Calculated properties

Zr6IrCu5 (Cmmm) was studied in r2SCAN meta-GGA, where its conventional cell volume (Z = 2) equals 416.8 Å³.

PbSn4SeTe4 (I4mm, No. 107) was studied in r2SCANh, where its conventional cell volume equals 646.1 Å³, its number of formula units Z equals 2 and its volume per atom equals 32.31 Å³.

Sc4Ag2NiAl (R-3m, No. 166) was studied in SevenNet-0 (machine-learned potential), where its conventional cell volume (hexagonal axes, 24 atoms) equals 458.8 Å³.

Within GGA-PBEsol, ordered Si0.5Ge0.5 (Pmm2, No. 25) is found to have a conventional cell volume of 170.0 Å³, a number of atoms in the cell of 8 and a volume per atom of 21.24 Å³.

Within r2SCAN meta-GGA, ScTaO4 (P21/c) is found to have a conventional cell volume of 285.4 Å³, a number of formula units Z of 4 and a volume per atom of 11.89 Å³.

Within GGA-PBEsol, Nb6AlGa (Pm-3) is found to have a conventional cell volume of 134.9 Å³ and a number of formula units Z of 1.

Within r2SCAN meta-GGA, Y7Co2Te2 (Imm2, No. 44) is found to have a conventional cell volume of 579.3 Å³ and a number of atoms in the cell of 22.

Cu5Cl4Br (I4/mmm, No. 139) was studied in PET-OMat-S (machine-learned potential), where its conventional cell volume equals 346.2 Å³, its number of formula units Z equals 2 and its volume per atom equals 17.31 Å³.